Calculated properties

Sn2MgO3 in Pmn2_1 by rev-vdW-DF2 → unit cell volume 229.7 Å³, number of atoms in the cell 12
MgTa6O16 in Pm by DFT (r2SCAN) → unit cell volume (23 atoms) 269.1 Å³
Ba3Pd4Al4 in Cmcm by DFT (r2SCAN) → unit cell volume 1073 Å³, number of atoms in the cell 44
CuInI4 in P-3m1 by PBE+D3(BJ) → unit cell volume (Z = 2) 376.9 Å³
cubic TiS2 by DFT (PBEsol) → unit cell volume (48 atoms) 888.1 Å³
SrMgHgAs2 in P3m1 by DFT (r2SCAN) → unit cell volume 127.0 Å³, number of atoms in the cell 5, volume per atom 25.40 Å³
Mg6Ga3Si2Ge in C2 by DFT (PBEsol) → unit cell volume (24 atoms) 461.6 Å³
CsCuAs in P-1 by DFT (r2SCAN) → unit cell volume (Z = 2) 188.5 Å³, volume per atom 31.42 Å³
Y16BiHf15O56 in R-3m by DFT (r2SCAN) → unit cell volume (hexagonal axes, Z = 3) 3453 Å³
Ge2BiSb3Se8 in C222 by DFT (LDA) → unit cell volume 722.3 Å³, number of formula units Z 2, volume per atom 25.80 Å³
KScSn2O6 in Amm2 by DFT (LDA) → unit cell volume (20 atoms) 254.8 Å³, volume per atom 12.74 Å³
Ni2Nb8O15 in C2/c by DFT (r2SCAN) → unit cell volume (Z = 4) 1126 Å³
RbO3I in R3m by DFT (r2SCAN) → unit cell volume (hexagonal axes) 278.5 Å³, number of formula units Z 3
ordered Ba0.5Sr0.5Ir in Pmc2_1 by BEEF-vdW → unit cell volume (8 atoms) 241.4 Å³
CsNa2Sb in Fm-3m by DFT (LDA) → unit cell volume (Z = 4) 484.1 Å³
Mg2AgGaSe4 in I-42m by DFT (r2SCAN) → unit cell volume 409.4 Å³, number of formula units Z 2